DFT results

tetragonal MnCsBr2Cl (P4/mmm) / r2SCAN+U+rVV10 / net spin moment 0.00 μB/atom
hexagonal PrMg6Ca (P-6m2) / PBEsol+SOC / net spin moment 0.34 μB/atom
cubic AlIrNiMn (F-43m) / r2SCAN meta-GGA / plasma energy ħω_p 5.09 eV / root mean square (RMS) electron velocity on the Fermi surface 7.71 ×10⁵ m/s / ρλ 15.9 ×10⁻¹⁶ Ω m² / transport spin polarization 98 %
orthorhombic PbNa2Cl4 (Cmmm) / r2SCAN meta-GGA / static dielectric constant 9.1